Computed values

According to r2SCAN+rVV10, rhombohedral K₄MgSb₂ (R-3m) has a unit-cell volume (hexagonal axes) of 940.2 Å³, a number of formula units Z of 3 and a volume per atom of 44.77 Å³.